r2SCAN gives Co5Pt in #65 an elastic constant C11 of 303 GPa, an elastic constant C12 of 160 GPa, an elastic constant C13 of 183 GPa, an elastic constant C22 of 274 GPa, an elastic constant C23 of 161 GPa and an elastic constant C33 of 308 GPa. r2SCAN predicts that MgZr(SO4)3 in #161 has a m_h (∥ ab) of 8.0 m_0 and a c-axis hole mass m_h,c of 12 m_0. r2SCAN gives Pr2Zn5Sn in #63 a main component V_zz of the EFG tensor at Sn of -5.96 ×10²¹ V/m² and an asymmetry parameter η of the Sn EFG tensor of 0.35. r2SCAN predicts that BaIr2Ge2 in #139 has a Fermi-level density of states g(E_F) in the presence of SOC of 0.21 per eV per atom. r2SCAN+rVV10 gives C3H18ClLaNO13P3 in #9 a rigidity modulus of 15.9 GPa, a modulus of elasticity in tension of 40.4 GPa, a Poisson coefficient of 0.28, a crystal density of 2.38 g cm⁻³, a bulk modulus of 28.6 GPa and a universal elastic anisotropy index of 1.2. r2SCAN+rVV10 predicts that Ag3Te2Se4 in #12 has a bandgap calculated with spin–orbit coupling (SOC) of 0.00 eV. r2SCAN+U+rVV10 predicts that Y2CoHfO6 in P21/c has a formation energy from the elements of -3.4 eV atom⁻¹. r2SCAN+U predicts that ZrV3O9 in #2 (remark: the magnetic order is undecided) has a largest atom-resolved magnetic moment of 0.66 Bohr magnetons, a saturation magnetization of 0.06 T and a min(E_non-FM) − E_FM of -1 meV per magnetic atom. r2SCAN gives Cu6Au2Al in #12 an ε_2^inter(3 eV) of 8.1 and an ε_2^inter(5 eV) of 5.5. HSE06 predicts that a (2 1 0) slab of cubic perovskite AgZnF3 (ZnF2-terminated, with AgF beneath, from the bulk band edges) has a VBM depth below vacuum of 8.1 eV. r2SCAN gives Ta2NbRh in #225 an ε′(633 nm) of 17 and a dielectric loss factor ε″ at 633 nm wavelength of 55. r2SCAN gives Ba2AgAu2 in C2/m a σ_abs/V for a small spherical nanoparticle in water at λ = 400–700 nm of 35 μm²/μm³ and a σ_abs/V for a small spherical nanoparticle in water at λ = 700–1350 nm of 8.0 μm²/μm³. HSE06 predicts that PbHgSeTe in #156 (remark: doubtful: the gap is so narrow that the bands may be inverted) has a hole effective mass (harmonic mean over directions) of 0.235 m_0. r2SCAN predicts that Ti4Co4Si7 in #139 has a rigidity modulus of 133 GPa and a modulus of elasticity in tension of 325 GPa. r2SCAN+U gives YCu3Pd4O12 in #204 a Bader partial charge averaged over Y sites of 2.29 e, a Bader partial charge averaged over Cu sites of 1.21 e, a Bader partial charge averaged over Pd sites of 1.45 e and a Bader partial charge averaged over O sites of -0.98 e. HSE06 gives C on Si's site next to interstitial Na in diamond cubic Si in Fd-3m (remark: the host may rearrange around C_Si–Na_i(0)) a metastable (1+/0) donor level above the valence band of 1.05 eV and a metastable (1+/0) donor level below the conduction band of 0.10 eV. r2SCAN gives Ca2PtScO6 in P21/c a root-mean-square displacement of Ca along one axis at 0 K of 0.049 angstrom, a root-mean-square displacement of Pt along one axis at 0 K of 0.025 angstrom, a root-mean-square displacement of Sc along one axis at 0 K of 0.040 angstrom and a root-mean-square displacement of O along one axis at 0 K of 0.057 angstrom. r2SCAN predicts that Rh4GeSi3 in Pm has an elastic constant C46 of -1.1 GPa. r2SCAN+rVV10 gives a scheelite-type CaZnF4(112)/orthorhombic Ag3PS4(010) stack a work per unit area to separate the interface into two free surfaces of 0.517 J/m^2, a shortest interfacial contact distance of 2.39 angstrom and an interface dipole potential step ΔV of 0.312 eV. r2SCAN+rVV10 gives Na3LiTh2Se6 in C2/m an energy separation ΔE to the next valence band of 0.00 eV. WC gives Pd2AuIn2 in #156 a DOS within ~0.2 eV of E_F of 0.394 states/eV per atom. LDA gives vanadium substituting for Cr in Y2CrFe in #160 (substituted fraction x = 1/7) a DOS within ~0.4 eV of E_F of 1.235 states/eV per atom. r2SCAN gives CrSbSe in #198 an energy separation between the spin-up and spin-down valence band maxima of 0.12 eV and an absolute difference between majority- and minority-spin CBM energies of 0.57 eV. r2SCAN predicts that La4RhZn3 in #123 has an unscreened plasma energy of the conduction electrons of 3.55 eV, a lowest bare plasma energy over all polarisations of 2.83 eV, a lowest plasmon excitation energy of 11.58 eV, a Q_LSP (−ε′/ε″) at 633 nm of 0.12, a fraction of incident sunlight absorbed by an opaque specimen of 39 % and a visible light transmittance of a 10 nm film of 22 %.